- Sr₂SnF₈ (C2/m, No. 12): DFT-r2SCAN B/G ratio 2.99, longitudinal acoustic velocity 4.52 km/s, shear-wave speed c_s 2.17 km/s, v_m 2.44 km/s, Debye characteristic temperature 290 K, minimum lattice thermal conductivity κ_min 0.78 W/(m K)